{"compound": "ZrTi2H4", "space_group": "Fd-3m, #227", "method": "r2SCAN", "ε_1 at 633 nm": -14, "ε_2 at 633 nm": 20}